Task: estimate the SevenNet-0 (machine-learned potential) result for TiZrNi [I4mm].
Answer: softest optical mode frequency at q = 0 (negative if unstable) 92.33 cm⁻¹

Q: What does PBEsol give for ordered Ta₁.₅Nb₀.₅Mn [P4/mmm, tetragonal]?
A: The softest optical mode frequency at q = 0 (negative if unstable) is 77.73 cm⁻¹.

Q: What does r²SCAN give for the barium palladium hydride BaPdH₂ [R3̄m, rhombohedral]?
A: The softest optical mode frequency at q = 0 (negative if unstable) is 65.75 cm⁻¹.

Task: estimate the PBEsol result for intermetallic Nb₂MoPt [P4/mmm, tetragonal].
Answer: softest optical mode frequency at q = 0 (negative if unstable) 115.8 cm⁻¹

Task: estimate the PBEsol result for Tl₂H₂I₃Br [Fmm2, orthorhombic] (+1% (001) biaxial strain, out-of-plane dimension fixed).
Answer: softest optical mode frequency at q = 0 (negative if unstable) 18.88 cm⁻¹

Q: What does PBEsol give for GaRhF6 [R-3]?
A: The softest optical mode frequency at q = 0 (negative if unstable) is 157.3 cm⁻¹, the average electronic part of the relative permittivity is 3.359, the directionally averaged long-wavelength refractive index is 1.833 and the birefringence n∥ − n⊥ relative to the optic axis is 0.073.

Task: estimate the PBEsol result for dilithium telluride [P6₃/mmc, hexagonal].
Answer: softest optical mode frequency at q = 0 (negative if unstable) 57.64 cm⁻¹, directionally averaged lattice thermal conductivity κL at 300 K 4.620 W/m-K, in-plane (⊥ c) lattice thermal conductivity at 300 K 4.120 W/m-K, κph ∥ c at 300 K 5.621 W/m-K and Tr(κL)/3 at 300 K with zero isotopic mass variance 4.728 W/m-K

Q: What does PBEsol give for WRh [Pmma]?
A: The softest optical mode frequency at q = 0 (negative if unstable) is 88.91 cm⁻¹, the electron-phonon coupling constant λ is 0.486 and the electron mean free path at 300 K is 7.061 nm.

Task: estimate the PBEsol result for intermetallic FeCo₂Pb [Fm3̄m, cubic] (lattice parameters set to FeCo₂Ge values).
Answer: softest optical mode frequency at q = 0 (negative if unstable) 224.0 cm⁻¹

Task: estimate the PBEsol result for Ga₂NP [R3m, rhombohedral] (biaxially strained by -3% in the (0001) plane).
Answer: softest optical mode frequency at q = 0 (negative if unstable) 62.64 cm⁻¹

Q: What does BLYP+D3(BJ) give for CaO4Br2 [Ccce] (on the lattice of SrO4Br2)?
A: The softest optical mode frequency at q = 0 (negative if unstable) is 69.78 cm⁻¹.

Task: estimate the PBEsol result for the calcium lithium antimonide CaLiSb₂ [I4/mmm, tetragonal].
Answer: softest optical mode frequency at q = 0 (negative if unstable) -68.90 cm⁻¹